Calculated properties

We ran r2SCAN on Rh3Se4 (space group P-1) and found that its C11 is 160 GPa, its C12 is 90.8 GPa, its C13 is 90.1 GPa, its C22 is 161 GPa, its C23 is 64.3 GPa and its C33 is 194 GPa.
When ZnO (space group P3m1) is calculated with r2SCAN, the C11 is 210 GPa, the C12 is 131 GPa, the C13 is 110 GPa, the C33 is 228 GPa, the C44 is 37.0 GPa and the C14 is 0.0 GPa.
We ran r²SCAN+rVV10 on Pr3CBr5 (space group P-1) and found that its C44 is 14.5 GPa, its C55 is 12.6 GPa, its C66 is 11.5 GPa, its C14 is 2.4 GPa, its C15 is 2.1 GPa and its C16 is -1.4 GPa.
We ran r2SCAN on Sr3In3Al2 (space group Cmcm) and found that its C11 is 74.1 GPa, its C12 is 25.1 GPa, its C13 is 25.5 GPa, its C22 is 72.9 GPa, its C23 is 16.5 GPa and its C33 is 75.3 GPa.
When LiInSe2 (space group Pna21) is calculated with r²SCAN+rVV10, the C44 is 13.3 GPa, the C55 is 11.9 GPa and the C66 is 14.5 GPa.
We ran r²SCAN+rVV10 and r²SCAN on Mg2CdTe3 (space group Cc) and found that its C44 is 11.4 GPa, its C55 is 11.5 GPa, its C66 is 15.1 GPa, its C15 is 5.1 GPa, its C25 is -5.2 GPa and its C35 is -0.1 GPa.
When Au2GeTe3 (space group Imm2) is calculated with r²SCAN+rVV10, the C44 is 25.2 GPa, the C55 is 22.1 GPa and the C66 is 11.1 GPa.
We ran r2SCAN on LaY2Ag (space group P4/mmm) and found that its C11 is 74.9 GPa, its C12 is 19.5 GPa, its C13 is 36.1 GPa, its C33 is 58.1 GPa, its C44 is 35.0 GPa and its C66 is 22.6 GPa.
We ran r2SCAN on Zr6GaSb2 (space group P-62m) and found that its C11 is 209 GPa, its C12 is 83.9 GPa, its C13 is 80.1 GPa, its C33 is 159 GPa and its C44 is 71.4 GPa.
We ran r²SCAN+rVV10 on Ca6Te5Se (space group C2/m) and found that its C11 is 79.3 GPa, its C12 is 21.8 GPa, its C13 is 28.6 GPa, its C22 is 79.4 GPa, its C23 is 28.5 GPa and its C33 is 72.7 GPa.
We ran r²SCAN+U on CoFe2V3(PO4)6 (space group P1) and found that its C11 is 192 GPa, its C12 is 119 GPa, its C13 is 110 GPa, its C22 is 196 GPa, its C23 is 101 GPa and its C33 is 212 GPa.
When ordered Sr0.5Ca0.5AlSiN3 (space group P1) is calculated with r2SCAN, the C45 is 2.3 GPa, the C46 is -0.6 GPa and the C56 is 16.8 GPa.
We ran r2SCAN on Ca2AgZn3 (space group Cm) and found that its C44 is 20.8 GPa, its C55 is 21.9 GPa, its C66 is 22.5 GPa, its C15 is -2.0 GPa, its C25 is 9.8 GPa and its C35 is -2.2 GPa.
When Y6C2NS3 (space group C2/m) is calculated with r2SCAN, the C46 is -8.0 GPa.
When DyNiGa (space group Pnma) is calculated with r2SCAN, the C44 is 41.4 GPa, the C55 is 11.9 GPa and the C66 is 29.0 GPa.
We ran r2SCAN on V4W3Mo4 (space group I4/mmm) and found that its C11 is 453 GPa, its C12 is 155 GPa, its C13 is 161 GPa, its C33 is 445 GPa, its C44 is 70.7 GPa and its C66 is 83.0 GPa.